First-principles data

V4FeRu5 (P4/mmm) by DFT-r2SCAN -> absorption of a small sphere in water (400 to 700 nm) 6.6 μm²/μm³, absorption of a small sphere in water (700 to 1350 nm) 3.6 μm²/μm³
rhombohedral ScI3 (R-3), Li interstitial by r2SCAN+rVV10 with HSE06 band edges (remark: further charges may be stable) -> transition level above valence band (+1/0) 2.45 eV, transition level below conduction band (+1/0) 0.59 eV
monoclinic Zr2Sn2S7Se (Pm), sheet, 1 layer by HSE06+D3 -> cleavage energy 0.22 J/m2
rhombohedral Cu2CdSn3S8 (R-3m) by r2SCAN+rVV10 -> formation energy -0.54 eV/atom